DFT results

| crystal | symmetry | system | theory | remark | result |
|---|---|---|---|---|---|
| Rb2S2 | P-62m | electrons | r²SCAN + spin-orbit coupling | - | peak thermoelectric power factor per relaxation time at 300 K for a thermopower magnitude of 100 μV/K or more 5.7 ×10¹⁰ W/(m K² s); peak thermoelectric power factor per relaxation time at 600 K for a thermopower magnitude of 100 μV/K or more 26 ×10¹⁰ W/(m K² s) |
| RuRh4Ga5 | P4/mmm, no. 123 | - | PBEsol+SOC | - | average DOS within approximately ±0.2 eV of the Fermi level 0.277 states/eV per atom |
| BiSnBS4 | P2_1, no. 4 | - | r²SCAN + spin-orbit coupling | - | intrinsic conductivity normalised by the relaxation time τ at 900 K 0.0012 ×10¹⁸ per Ω m s |
| NaHf2VF11 | C2/m, no. 12 | - | r²SCAN+U | - | elastic modulus c44 30.3 GPa; elastic modulus c55 57.3 GPa; elastic modulus c66 11.6 GPa; elastic modulus c15 29.6 GPa; elastic modulus c25 -21.9 GPa; elastic modulus c35 -53.0 GPa |
| Sc2GeS5 | Imm2, no. 44 | - | HSE06 | - | calculated direct band gap 2.29 eV |
| InAlPSb | P222_1, no. 17 | - | r2SCAN | - | formation energy from the elements -0.3 eV/atom |
| Rb4CdBr6 (10-11) surface | R-3c, no. 167 | terminated by a half-occupied layer of Cd, with Br beneath, from the bulk band edges | HSE06 | - | CBM depth below vacuum 3.0 eV |
| BaSiN2 | I-42d, no. 122 | +0.8% isotropic strain within the (110) plane | r2SCAN | - | wavenumber of the lowest-lying optical phonon at the Brillouin zone centre (negative if imaginary) 71.32 1/cm; average electronic part of the relative permittivity 5.600; orientationally averaged refractive index in the long-wavelength limit 2.366 |
| K2RhBr5 | Cmcm, no. 63 | - | r²SCAN+rVV10 | - | hole effective mass along a 3.1 m₀; b-axis hole effective mass 4.6 m₀; mh* along c 5.8 m₀ |
| Tl2AgCuBr6 | P2_1/c, no. 14 | - | r²SCAN+U+rVV10 | - | g(EF) 0.21 per eV per atom |
| Y3Ru2Ga9 | Immm | - | r2SCAN | - | formation energy from the elements -0.6 eV/atom |
| monolayer phosphorene on RuO2(110) | - | - | r²SCAN+rVV10 | the sheet didn't stay whole | work of separation without relaxation 1.87 J/m^2; monolayer–substrate separation 1.57 Å; WF of the contact 5.46 eV; sheet-induced vacuum level shift -1.09 eV |